DFT results

Ti₄SnS₈ (space group No. 166)
functional: HSE
theoretical band gap in one spin channel: 0.68 eV